DFT results

1. Im3̄m W (111)/P6₃/mmc CuS (0001) stack: r2SCAN+rVV10 work of separation 4.02 J/m², shortest distance across 2.27 Å, contact potential 0.57 eV
2. P4/n SrBr₂ (110)/P6₃/mmc InSe (0001) stack: r2SCAN+rVV10 work of separation 0.191 J/m², shortest distance across 3.43 Å, interface dipole 0.211 eV
3. Au (001)/TaN-terminated Ta₂N (1̄21̄1): r2SCAN+rVV10 work of separation 3.53 J/m², work of adhesion (at most twice the metal's surface energy) 2.79 J/m², contact angle 0 degrees, spacing 2.06 Å
4. Fm3̄m ScN (100)/F4̄3m AlAs (110) stack: r2SCAN+rVV10 work of separation 0.718 J/m², shortest distance across 1.96 Å, interface dipole -1.87 eV
5. C2/c Cu6Sn5(001) on P21212 Pd7Se4(010): r2SCAN+rVV10 work of separation 2.09 J/m², shortest distance across 2.45 Å, contact potential -0.71 eV
6. F4̄3m BeS (110)/P6₃/mmc WSe₂ (0001) stack, lattice match 2: r2SCAN+rVV10 work of separation 0.246 J/m², shortest distance across 3.47 Å, interface dipole -0.0116 eV
7. I4₁/amd YSi₂ (001)/Pnma SrRuO₃ (010) stack: r2SCAN+rVV10 work of separation 3.24 J/m², shortest distance across 1.73 Å, contact potential -0.258 eV
8. I4/mmm Pt₂Si (101)/R3̄ ZnPtF₆ (011̄2) stack: r2SCAN+rVV10 (remark: this method failed a lab check: work of separation) work of separation 0.599 J/m²
9. Pm3̄m ZrIr₃ (111)/Fm3̄m Ir (111) stack: r2SCAN+rVV10 work of separation 5.85 J/m², shortest distance across 2.67 Å, contact potential -0.79 eV
10. P213 ZrOS(110) on Fd-3m ZnGa2O4(110): r2SCAN+rVV10 work of separation 1.86 J/m², shortest distance across 1.89 Å, interface dipole 0.17 eV
11. P6₃/mmc InGaO₃ (0001)/I4/mmm Na₂HgO₂ (001) stack, lattice match 2: r2SCAN+rVV10 work of separation 0.497 J/m², shortest distance across 2.26 Å, interface dipole 0.518 eV
12. F4̄3m NiMnSb (100)/I4/mcm Ta₂B (001) stack: r2SCAN+rVV10 work of separation 4.56 J/m², shortest distance across 2.53 Å, contact potential -1.18 eV
13. Fm3̄m BaF₂ (111)/P6₃/mmc MoS₂ (0001) stack: r2SCAN+rVV10 work of separation 0.266 J/m², shortest distance across 2.90 Å, interface dipole 0.136 eV
14. P4/nmm Bi2OS2(001) on I-42d CuInSe2(110): r2SCAN+rVV10 work of separation 0.441 J/m², shortest distance across 2.32 Å, interface dipole -0.539 eV
15. Pnma PtSi (101)/P6̄m2 WC (101̄1) stack: r2SCAN+rVV10 work of separation 3.44 J/m², shortest distance across 2.06 Å, contact potential 0.911 eV
16. Fm-3m Th(100) on Pm-3n Nb3Ge(100): r2SCAN+rVV10 work of separation 3.41 J/m², shortest distance across 3.07 Å, contact potential -0.366 eV
17. I4/mcm KN₃ (112)/F4̄3m GaAs (100) stack: r2SCAN+rVV10 work of separation 0.510 J/m², shortest distance across 2.17 Å, interface dipole -2.03 eV
18. Pm3̄m CsCl (110)/Cmc2₁ ZrGeTe₄ (010) stack: r2SCAN+rVV10 work of separation 0.187 J/m², shortest distance across 3.41 Å, interface dipole -0.390 eV
19. Cu3Au(111) on Ti-ended Ti2GaC(0001) (211 MAX structure): r2SCAN+rVV10 work of separation 4.06 J/m², work of adhesion (at most twice the metal's surface energy) 3.26 J/m², contact angle 0 degrees, spacing 2.11 Å
20. Ia3̄ Ho₂O₃ (110)/Fd3̄m Si (110) stack: r2SCAN+rVV10 work of separation 2.07 J/m², shortest distance across 1.71 Å, interface dipole -3.34 eV
21. P3̄m1 Rb₂PtC₂ (101̄0)/P2₁/m ZrS₃ (001) stack: r2SCAN+rVV10 work of separation 0.37 J/m², shortest distance across 3.33 Å, interface dipole -2.47 eV
22. C2/m TaSb2(20-1) on Pnna GeAsSe(001): r2SCAN+rVV10 (remark: this method failed a lab check: work of separation) work of separation 0.307 J/m²
23. R-3m RbDyS2(0001) on R-3m BaNiF6(11-20): r2SCAN+rVV10 work of separation 0.81 J/m², shortest distance across 2.64 Å, interface dipole -5.24 eV
24. Pmmn RuB₂ (110)/P4̄3m Cu₃TaSe₄ (110) stack: r2SCAN+rVV10 (remark: this method failed a lab check: work of separation) work of separation 1.05 J/m²
25. Rh (111)/MgGa₂O₄ (001): r2SCAN+rVV10 (remark: this method failed a lab check: a work of adhesion's change between two substrates) work of separation 1.11 J/m², work of adhesion (at most twice the metal's surface energy) 1.11 J/m², contact angle 126 degrees
26. Fm3̄m Au (111)/P3̄m1 BaMg₂P₂ (101̄1) stack, lattice match 4: r2SCAN+rVV10 (remark: this method failed a lab check: work of separation) work of separation 1.22 J/m²
27. I4/mmm Nd₂O₂Te (101)/Cmcm CaSO₄ (001) stack, lattice match 2: r2SCAN+rVV10 work of separation 0.548 J/m², shortest distance across 2.21 Å, interface dipole -1.50 eV
28. R3̄m RbYS₂ (101̄4)/Pm3̄m BaSnO₃ (110) stack: r2SCAN+rVV10 work of separation 0.816 J/m², shortest distance across 2.25 Å, interface dipole -0.155 eV
29. R3̄m SrNiF₆ (112̄0)/C2/m Ga₂O₃ (100) stack: r2SCAN+rVV10 work of separation 0.380 J/m², shortest distance across 2.30 Å, interface dipole 0.383 eV
30. Fm3̄m Pt (111)/Im3̄m V (111) stack: r2SCAN+rVV10 work of separation 5.79 J/m², shortest distance across 2.46 Å, contact potential 1.97 eV
31. Pm3̄m LuPd (111)/P4/mbm YB₄ (100) stack: r2SCAN+rVV10 work of separation 3.06 J/m², shortest distance across 2.18 Å, contact potential -1.04 eV
32. F4̄3m SiC (110)/I4̄2d AgGaTe₂ (110) stack: r2SCAN+rVV10 work of separation 1.20 J/m², shortest distance across 2.03 Å, interface dipole 0.39 eV